First-principles data

Within DFT-r2SCAN, Sn$_{2}$Zn$_{2}$ScY (space group P6$_{3}$/mmc) (remark: metallic, and in good metals electrons carry most of the heat) is found to have an electronic thermal conductivity by Wiedemann Franz at 300 K of 27 W/(m K), a bulk over shear modulus of 1.53, a longitudinal sound speed of 4.56 km/s, a transverse sound speed of 2.70 km/s, a mean sound speed of 2.99 km/s, a Debye temperature of 318 K and a minimum lattice thermal conductivity of 0.71 W/(m K).
Within DFT-r2SCAN, HfTi2C3 (space group Immm) (remark: metallic, and in good metals electrons carry most of the heat) is found to have an electronic thermal conductivity by Wiedemann Franz at 300 K of 47 W/(m K), a bulk over shear modulus of 1.35, a longitudinal sound speed of 8.01 km/s, a transverse sound speed of 4.89 km/s, a mean sound speed of 5.40 km/s, a Debye temperature of 724 K and a minimum lattice thermal conductivity of 2.0 W/(m K).